Formula, Symmetry, Theory, Remark, Unit-cell volume [Å³], Number of atoms in the cell
BaIrP2Rh, "I-4m2, No. 119", optB88-vdW, -, 201.8, 10
CoO6SbSr2, "I4/m, No. 87", PET-OMat-S (machine-learned potential), not the ground state, 254.9, 20